r2SCAN+rVV10 gives K2PdP2 (Cmcm) a conduction-band density-of-states effective mass of 5.0 m_0, an effective density of states at the conduction band edge at 300 K of 2.8e+20 per cm³, a gap to the next-higher conduction band of 0.00 eV, an effective mass (holes) of 0.75 m_0, a DOS effective mass m*_DOS (holes) of 4.7 m_0 and an effective density of states in the valence band at 300 K of 2.6e+20 per cm³.

r2SCAN gives GaCr3Se5 (C2/m, #12) a conduction-band density-of-states effective mass of 2.8 m_0, an effective density of states at the conduction band edge at 300 K of 1.2e+20 per cm³, an energy offset of the next same-spin conduction band of 0.00 eV, an energy of the opposite-spin conduction band minimum above the CBM of 0.74 eV, an effective mass (holes) of 1.4 m_0 and a DOS effective mass m*_DOS (holes) of 1.0 m_0.

r2SCAN gives Sr2PtNpO6 (C2/m, #12) a conduction-band density-of-states effective mass of 4.1 m_0, an effective density of states at the conduction band edge at 300 K of 2.1e+20 per cm³, an energy offset of the next same-spin conduction band of 0.31 eV, an effective mass (holes) of 2.5 m_0, a DOS effective mass m*_DOS (holes) of 5.0 m_0 and an effective density of states in the valence band at 300 K of 2.8e+20 per cm³.

r2SCAN predicts that RbCeVO5 (C2/c) has a conduction-band density-of-states effective mass of 38 m_0, an effective density of states at the conduction band edge at 300 K of 6e+21 per cm³, a gap to the next-higher conduction band of 0.00 eV, an effective mass (holes) of 2.0 m_0, a DOS effective mass m*_DOS (holes) of 5.6 m_0 and an effective density of states in the valence band at 300 K of 3.3e+20 per cm³.

r2SCAN predicts that corundum-type Mg4Ta2O9 has a conduction-band density-of-states effective mass of 1.4 m_0, an effective density of states at the conduction band edge at 300 K of 4.1e+19 per cm³, a gap to the next-higher conduction band of 0.22 eV, an effective mass (holes) of 3.4 m_0, a DOS effective mass m*_DOS (holes) of 7.8 m_0 and an effective density of states in the valence band at 300 K of 5.4e+20 per cm³.

r2SCAN+rVV10 gives HgGa2Po4 (I-4, #82) a conduction-band density-of-states effective mass of 0.025 m_0, an effective density of states at the conduction band edge at 300 K of 1e+17 per cm³, a gap to the next-higher conduction band of 1.13 eV, an effective mass (holes) of 0.36 m_0, a DOS effective mass m*_DOS (holes) of 0.75 m_0 and an effective density of states in the valence band at 300 K of 1.6e+19 per cm³.

r2SCAN+rVV10 predicts that YH2Br (R-3m, #166) has a conduction-band density-of-states effective mass of 2.7 m_0, an effective density of states at the conduction band edge at 300 K of 1.1e+20 per cm³, a gap to the next-higher conduction band of 0.35 eV, an effective mass (holes) of 0.29 m_0, a DOS effective mass m*_DOS (holes) of 0.70 m_0 and an effective density of states in the valence band at 300 K of 1.5e+19 per cm³.

r2SCAN gives Nd4Si3S12 (R3c) a conduction-band density-of-states effective mass of 2.7 m_0, an effective density of states at the conduction band edge at 300 K of 1.1e+20 per cm³, a gap to the next-higher conduction band of 0.36 eV, an effective mass (holes) of 2.7 m_0, a DOS effective mass m*_DOS (holes) of 3.2 m_0 and an effective density of states in the valence band at 300 K of 1.5e+20 per cm³.